DFT (PBEsol) predicts that trigonal B2NP (P3m1) has a volume of the conventional unit cell (Z = 1) of 34.75 Å³.
DFT (PBEsol) predicts that trigonal MgHg2Zn3Se6 (P3m1) has a volume of the conventional unit cell (Z = 1) of 300.7 Å³.
DFT (r2SCAN) gives L10 TiGa a volume of the conventional unit cell of 30.86 Å³, a number of atoms in the cell of 2 and a volume per atom of 15.43 Å³.
PET-OMat-S (machine-learned potential) gives triclinic Al2GaAs3 (P1) a volume of the conventional unit cell of 283.6 Å³, a number of formula units Z of 2 and a volume per atom of 23.63 Å³.
DFT (r2SCAN) gives orthorhombic Mn2Co3Ge (Cmmm) a volume of the conventional unit cell (24 atoms) of 279.1 Å³.
DFT (r2SCAN) gives orthorhombic CaLaSn4 (Cmcm) a volume of the conventional unit cell (Z = 4) of 707.5 Å³.
r2SCAN+rVV10 gives tetragonal AgGaSnS4 (I-4) a volume of the conventional unit cell (Z = 2) of 330.7 Å³.
DFT (PBEsol) gives half-Heusler VRuSb (F-43m) a volume of the conventional unit cell of 213.1 Å³ and a number of formula units Z of 4.
DFT (PBEsol) predicts that cubic DyHgPb (F-43m) has a volume of the conventional unit cell of 341.8 Å³, a number of atoms in the cell of 12 and a volume per atom of 28.48 Å³.
hybrid DFT (HSE06) predicts that cubic ScLiZnAl (F-43m) has a volume of the conventional unit cell of 259.7 Å³, a number of formula units Z of 4 and a volume per atom of 16.23 Å³.
r2SCAN+D3(BJ) gives orthorhombic ScInS3 (Cmc21) a volume of the conventional unit cell of 464.7 Å³ and a number of formula units Z of 4.
DFT (PBEsol) predicts that ScSb2Se2S2Br (C2/m) has a volume of the conventional unit cell of 387.3 Å³, a number of formula units Z of 2 and a volume per atom of 24.21 Å³.